Formula & Symmetry & System & Functional & Result \\
\hline
TlUTe2Cl & P21/m & - & r²SCAN+rVV10 shifted to the HSE06 gap & computed blueshift of the absorption onset from the bandgap 0.14 eV; lowest photon energy with direct absorption coefficient α$_{dir}$ ≥ 10 μm⁻¹ 2.61 eV; α$_{direct}$ at λ = 589 nm 4.6 per μm; ideal solar cell efficiency η (thickness L = 0.5 μm, direct absorption) 22.8 % \\
Tl5At2F3 & C2/m & - & r²SCAN+rVV10 shifted to the HSE06 gap & long-wavelength index of refraction 2.49; ε$_{inf}$ 6.20; RI at 589 nm 2.75; long-wavelength birefringence 0.123; birefringence at 589 nm 0.170; lowest photon energy with direct absorption coefficient α$_{dir}$ ≥ 1 μm⁻¹ 2.76 eV \\
K$_{2}$Rh$_{2}$GeO$_{6}$ & C2/m & - & DFT (r2SCAN) & EFG tensor eigenvalue V$_{zz}$ for K -4.95 ×10²¹ V/m²; η$_{Q}$(K) 0.24; K NQCC (absolute value) 7.22 MHz; max. NQR freq. (K) 3.65 MHz; EFG tensor eigenvalue V$_{zz}$ for Rh -1.44 ×10²¹ V/m²; η$_{Q}$(Rh) 0.04 \\
Sr2Co2As2N & C2/m & - & DFT (r2SCAN) & number of electrons in occupied 3d states per Co atom 7.7; centre of gravity of the occupied Co 3d states with respect to the Fermi energy -2.76 eV; number of electrons in occupied 4s states per As atom 1.7; centre of gravity of the occupied As 4s states with respect to the Fermi energy -11.32 eV; number of electrons in occupied 4p states per As atom 4.3; centre of gravity of the occupied As 4p states with respect to the Fermi energy -3.27 eV \\
Mg$_{2}$TaMoO$_{6}$ & P2$_{1}$/m & - & hybrid DFT (HSE06) & computed band-gap energy 2.51 eV \\
PtPdGeSi & Pm & - & BLYP & atomic volume 17.4 Å3/atom \\
TaTiSi & I4/mmm & constrained to the ZrTiSi lattice & DFT (r2SCAN) & density of states N(E) averaged over approximately E$_{F}$ ± 0.2 eV 0.642 states/eV per atom; in-plane Drude plasma frequency 4.126 eV; ρ$_{0λ}$ averaged over transport directions 14.74 10⁻¹⁶ Ω m²; ab-plane ρ × λ 11.93 10⁻¹⁶ Ω m²; ρλ product along [001] 27.90 10⁻¹⁶ Ω m² \\
Ni$_{3}$Pd$_{4}$Cu$_{2}$ & C2/m & - & DFT (r2SCAN) & nickel 3d density of states at the Fermi energy per eV per nickel atom 1.22; palladium 4d density of states at the Fermi energy per eV per palladium atom 0.44; copper 3d density of states at the Fermi energy per eV per copper atom 0.19 \\
ordered Hg$_{0.8}$Zn$_{0.2}$Se$_{0.4}$Te$_{0.6}$ & Imm2 & - & DFT (r2SCAN) & computed band-gap energy 0.00 eV \\
CaHfO$_{3}$ & R$\bar{3}$c & holes & r²SCAN + spin-orbit coupling & largest ratio of power factor to scattering time at 300 K 12 ×10¹⁰ W/(m K² s); largest ratio of power factor to scattering time at 600 K 33 ×10¹⁰ W/(m K² s); largest ratio of power factor to scattering time at 900 K 47 ×10¹⁰ W/(m K² s) \\
NbRhIrGa & I-4m2 & - & DFT (r2SCAN) & lightness (L*) 78; color coordinate a* 0.00; CIELAB b* -3; colour coordinate C* (CIELAB) 3 \\
CaGa$_{3}$(BO$_{3}$)$_{4}$ & R32 & - & hybrid DFT (HSE06) & largest absolute integrated magnetization in any O atomic sphere 0.10 μ_B \\
Nd2S3 & Pnma & at 600 K & DFT (r2SCAN) & lattice thermal conductivity along the a axis within a single 100 nm grain 1.1 W/(m K); intragrain lattice thermal conductivity along b for a grain size of 100 nm 1.6 W/(m K); intragranular κ$_{lat}$ along the c axis (grain size 100 nm) 0.91 W/(m K) \\
Sc$_{2}$S$_{3}$ & C2/m & at a temperature of 600 K & DFT (r2SCAN) & frequency ω at which the normalized cumulative κ$_{L}$ of 100 nm grains reaches 50% 83 cm⁻¹; frequency ω at which the normalized cumulative κ$_{L}$ of 100 nm grains reaches 90% 204 cm⁻¹ \\
inverse spinel MgIn$_{2}$O$_{4}$ & Imma & - & hybrid DFT (HSE06) & computed smallest direct band-gap energy E$_{g}$,dir 2.97 eV; computed band gap with SOC 2.98 eV \\
NiSi on GaAs(110) & - & - & DFT (r2SCAN) & interfacial energy 1.26 J/m² \\